Within PET-OMAD-S (machine-learned potential), TiRhAl2 [P-6m2] is found to have a C44 of 97.80 GPa, an isotropic Poisson ratio (VRH) of 0.248, a longitudinal acoustic velocity (polycrystalline average) of 6.267 km/s, a polycrystalline shear wave velocity of 3.628 km/s and a Debye temperature (elastic) of 487.1 K.

Within MACE-MPA-0 (machine-learned potential), Ga2SbS4 [I4/m, #87] is found to have a C44 of 9.14 GPa, an isotropic Poisson ratio (VRH) of 0.127, a longitudinal acoustic velocity (polycrystalline average) of 3.082 km/s, a polycrystalline shear wave velocity of 2.015 km/s and a Debye temperature (elastic) of 223.3 K.

Within MACE-MPA-0 (machine-learned potential), intermetallic InAuNiSn [P3m1, #156] is found to have a C44 of 37.33 GPa, an isotropic Poisson ratio (VRH) of 0.337, a longitudinal acoustic velocity (polycrystalline average) of 3.520 km/s, a polycrystalline shear wave velocity of 1.744 km/s and a Debye temperature (elastic) of 213.4 K.

samarium aluminum hydride (SmAlH6) [R-3m, #166] was studied in PET-OMat-S (machine-learned potential), where its C44 equals 31.90 GPa, its isotropic Poisson ratio (VRH) equals 0.223, its longitudinal acoustic velocity (polycrystalline average) equals 5.693 km/s, its polycrystalline shear wave velocity equals 3.400 km/s and its Debye temperature (elastic) equals 539.4 K.